Computed values

Crystal; Symmetry; System; Method; Remark; Result
Ta6AgAu3; Amm2; -; DFT (r2SCAN); -; DOS within ~0.2 eV of E_F 0.576 states/eV per atom
rock-salt ScS; Fm-3m; Mn substituting for Sc, 1 in 16; hybrid DFT (HSE06); doubtful: it includes the strain energy of another functional's geometry; substitutional energy 1.81 eV
K2NiF4-type O₄Sr₂V; -; -; r2SCAN+U; -; "average volume of strontium atoms by Bader partitioning 16.3 Å3; average volume of vanadium atoms by Bader partitioning 6.7 Å3; average volume of oxygen atoms by Bader partitioning 13.6 Å3"
zirconium dichloride; No. 194; -; the RPA on parting layers (on PBEsol's orbitals, with r2SCAN+D4's spacing and relaxation); -; RPA exfoliation energy 14.2 meV/Å^2
In4GeS4; Pa-3; (100) surface, ending in In over In and 2 S, from the bulk band edges; DFT (r2SCAN); -; E_vac − E_CBM 4.25 eV
CrRb₂S₄Zn; No. 70; -; r2SCAN+rVV10; -; "mean Bader charge on rubidium atoms 0.84 e; mean Bader charge on zinc atoms 0.87 e; mean Bader charge on chromium atoms 1.36 e; mean Bader charge on sulfur atoms -0.98 e"
Bi₂CaSrZn; No. 36; positive charge carriers (holes); r2SCAN + spin-orbit coupling; The undoped crystal's own electrons and holes change the coefficient by 10 μV/K or more up to 10¹⁹ per cm³ at 300 K, up to 10²⁰ at 600 K and up to 10²⁰ at 900 K, and the second set's often at heavier doping and lower temperature too. Those values, of which some even have their sign reversed, hang on the overlap, and on giving electrons and holes the same relaxation time. r2SCAN can close a real gap. HSE06 gives these bands no gap; "S at carrier concentration 1e+18 cm⁻³ and T = 600 K -16 μV/K; S at carrier concentration 1e+19 cm⁻³ and T = 600 K -7 μV/K; S at carrier concentration 1e+20 cm⁻³ and T = 600 K 61 μV/K; S at carrier concentration 1e+21 cm⁻³ and T = 600 K 31 μV/K"
monticellite (calcium magnesium orthosilicate); -; -; AM05; -; "c33 217 GPa; c44 59.1 GPa; c66 49.2 GPa"
CCl₂N₂Sr₂; No. 12; positive charge carriers (holes); r2SCAN + spin-orbit coupling; -; "S at carrier concentration 1e+18 cm⁻³ and T = 300 K 752 μV/K; S at carrier concentration 1e+19 cm⁻³ and T = 300 K 554 μV/K; S at carrier concentration 1e+20 cm⁻³ and T = 300 K 358 μV/K; S at carrier concentration 1e+21 cm⁻³ and T = 300 K 184 μV/K"
In(101) on NaF(001) (rock salt structure); -; -; r2SCAN+rVV10 with HSE06 band edges; -; n-type Schottky barrier height 3.23 eV
RbMoO3(IO3); Pna21; N on O's site, site 4a at 0.06 0.52 0.97; r2SCAN with HSE06 band edges; further charges may be stable; spectral width of the emission at T = 300 K (e⁻ capture, initial q = 0) 0.69 eV
CaSF6; C2; -; HISS+SOC; -; computed direct band gap 7.726 eV
(010) Cu₄Y₃Zn₂ surface; No. 12; 8.5-Å-thick slab; HSEsol; -; computed E_g 0.00 eV
Nb4Rh4Ga2BiSb; I-4; -; hybrid DFT (HSE06); without LO-TO splitting; highest-frequency Γ mode without LO–TO splitting 252 cm⁻¹
wurtzite zinc oxide; -; uniaxial [1-100] strain of +1%, laterally clamped; PET-OMAD-S+D3(BJ) (machine-learned potential); -; "energy difference ΔE with respect to the unstrained lattice 0.705 meV/atom; stress along the uniaxial loading direction (positive for tension) 1.964 GPa"
amorphous Sb38Ge29Se33; -; -; r2SCAN+rVV10; a learned potential made the glass; specific mass 5.33 g/cm3